At the r2SCAN level, ZrTa3 [Cmmm] shows an average Bader volume per Zr atom of 17.8 Å³ and an average Bader volume per Ta atom of 19.5 Å³.
At the HISS level, Zr2C [C2/m] shows a near-Fermi-level density of states (DOS, window half-width ≈ 0.4 eV) of 0.452 states/eV per atom and a Γ-point frequency of the computational cell's topmost phonon branch of 611.4 1/cm.